First-principles data

| compound | space group | system | lab value | functional | remark | result |
|---|---|---|---|---|---|---|
| Li₂Be₂PAs | P-6m2 | - | - | DFT-PBEsol | - | energy of formation -0.5 eV per atom |
| Sn₂TeO₅ | P-42₁c | - | - | HISS | - | calculated smallest direct gap 2.405 eV |
| ZnAlF₅ | C2/c | - | - | DFT-r2SCAN | - | electron mass (at 3° from c) 0.55 m_e; electron mass (at 3° from the normal to the bc plane) 0.58 m_e; electron mass (along b) 0.59 m_e |
| CrHf deposited on a-HfSiO₄ | - | - | - | r2SCAN with HSE06 band edges | a learned potential made the glass; doubtful | hole barrier 4.853 eV |
| Ca3ScAl8 | R3m | (0001) surface, ending in 3 Al over Ca | - | DFT-r2SCAN | - | work function 4.5 eV |
| NaLi₂AcP₂ | P-3m1 | neutral Li vacancy, 54-atom supercell | - | OFR2 | - | calculated widest gap near the Fermi level 1.107 eV; calculated gap between filled and empty levels 0.000 eV |
| calcium carbodiimide | R-3m | - | - | GW (G0W0@r2SCAN) | - | calculated band gap 5.9 eV |
| dipotassium peroxide | Cmce | - | - | DFT-r2SCAN | - | rms displacement along one axis at 298 K (K) 0.125 Å; rms displacement along one axis at 298 K (O) 0.121 Å |
| crystalline HfZr deposited on a-Al₂O₃, with 7 interfacial O atoms per nm² | - | - | - | DFT-r2SCAN | a learned potential made the glass; this method failed its lab check | effective work function 3.500 eV |
| Hf₂ZrGa₃ | Cmmm | +0.75% isotropic strain within the (001) plane | - | rMS-RPBEl | - | density of states within about 0.2 eV of the Fermi level 0.670 states/eV per atom; energy relative to the unstrained cell 1.220 meV/atom; mean in-plane stress, positive in tension 1.441 GPa |
| C₉H₅N₃ | P2₁/c | - | - | r2SCAN+rVV10 | - | distance to the next valence band 0.00 eV |
| TaAgCu4 | F-43m | - | - | PET-OMAD-S (machine-learned potential) | without LO-TO splitting | top optical phonon 370 cm⁻¹ |
| rhombohedral CdCN₂(01-12)/orthorhombic AlGaN₂(100) [wurtzite (11-20)] | - | - | - | r2SCAN+rVV10 with HSE06 band edges | - | valence offset (film less substrate) 0.227 eV; conduction offset (film less substrate) -0.564 eV |
| BaYCo₂O₅ | P1 | - | - | r2SCAN+U | - | vibrational free energy (50 K) 53 meV/atom; vibrational free energy (100 K) 51 meV/atom; vibrational free energy (200 K) 40 meV/atom; vibrational free energy (298 K) 20 meV/atom; vibrational free energy (600 K) -80 meV/atom; vibrational free energy (1000 K) -270 meV/atom |
| InGaAl₂P₄ | Pmm2 | substitutional Si impurity at the Ga site, 1 of 4 replaced | - | DFT-PBEsol | - | substitution energy 1.3 eV |
| hexagonal rubidium trichloromanganate | - | - | - | r2SCAN+U+rVV10 and HSE06 | - | strongest infrared line 250 cm-1; strongest infrared line's intensity 291 km/mol; total infrared intensity 823 km/mol; highest polar longitudinal frequency 310 cm-1 |
| HfIrCu | Cmcm | -0.75% isotropic strain within the (010) plane | - | r2SCAN+rVV10 | - | density of states within about 0.2 eV of the Fermi level 0.529 states/eV per atom; energy relative to the unstrained cell 1.579 meV/atom; mean in-plane stress, positive in tension -2.238 GPa |
| BaCN2 | R-3c | N vacancy | - | r2SCAN with HSE06 band edges | further charges may be stable; By its imaginary polar vibration the perfect crystal would distort at 0 K, and these numbers are for the undistorted form | unpaired electrons (charge +1) 0.00; unpaired electrons (charge 0) 1 |
| MnCr2VO8 | Cmmm | - | - | r2SCAN+U | - | plasma frequency 1.77 eV; rms Fermi velocity 2.55 ×10⁵ m/s; resistivity times mean free path 41.7 ×10⁻¹⁶ Ω m²; lowest plasma frequency 1.46 eV; highest plasma frequency 1.98 eV; resistivity times mean free path along best axis 35.4 ×10⁻¹⁶ Ω m² |
| La₅SnSb₄ | I4/m | - | - | r2SCAN+rVV10 | - | volume 35 Å³ per atom |
| Tl₅UTe₅ | P-1 | - | - | r2SCAN+rVV10 | - | energy above hull 101 meV/atom; cohesive energy 3.18 eV/atom; density 7.74 g/cm³; formation energy with spin-orbit coupling -0.391 eV/atom |
| SrZn₂Al | Pnma | - | - | DFT-r2SCAN | - | interband ε2 (0.5 eV) 59; interband ε2 (0.75 eV) 33; interband ε2 (1 eV) 25; interband ε2 (1.25 eV) 22; interband ε2 (1.5 eV) 20; interband ε2 (2 eV) 21 |
| cinnabar-type mercury(II) selenide | - | - | - | r2SCAN's bands fitted to HSE06's (with spin-orbit coupling) | - | band gap of the bands used, in HSE06 with spin-orbit coupling 1.23 eV |
| RhPuF6 | R-3 | - | - | r2SCAN shifted to the HSE06 gap | - | refractive index at 589 nm (across c) 1.93; refractive index at 589 nm (along c) 2.04 |
| bixbyite In2O3 | Ia-3 | Si on In's site next to a vacancy of In | - | DFT-HSE06 | the host may rearrange around Si_In–v_In(+3); shallow levels aren't counted | highest stable charge 3 e |
| La₃CuSiSe₇ | P6₃ | H at an interstitial site, at the defect's most favorable μ limit | - | r2SCAN+rVV10 with HSE06 band edges | further charges may be stable | formation energy with Fermi level in mid gap 1.74 eV |
| Zn₃(TeO₃)₂Cl₂ | C2/m | - | - | r2SCAN+rVV10 | - | mean electron mass 0.82 electron masses |
| Cu4S5 | I-42m | - | - | r2SCAN+rVV10 | - | volume 15 Å³ per atom |
| SrCa₂BN₃ | P4/mmm | - | - | r2SCAN shifted to the HSE06 gap | - | refractive index at 589 nm (across c) 2.24; refractive index at 589 nm (along c) 2.90 |
| Ca11Al14O32 | C2 | - | - | DFT-r2SCAN | - | shear modulus 51.0 GPa; Young's modulus 130 GPa; Poisson ratio 0.28; density 2.56 g/cm³; hydrostatic bulk modulus 97.8 GPa; universal anisotropy index 0.03 |
| Sc₂TaFe | P4mm | - | - | DFT-r2SCAN | - | Curie temperature 590 K; mean field temperature 735 K; Curie Weiss temperature 735 K; magnon bandwidth 393 meV |
| rocksalt lithium chloride | - | - | longitudinal speed of sound = 5.273 km/s (rock salt, 295 K, Hill average of single-crystal constants, ultrasonic pulse), transverse speed of sound = 3.052 km/s (rock salt, 295 K, Hill average of measured single-crystal constants, ultrasonic pulse), Debye temperature = 422 K (calorimetric, limit T to 0 K) | BEEF-vdW | - | longitudinal speed of sound 5.43 km/s; transverse speed of sound 3.22 km/s; Debye temperature 409 K |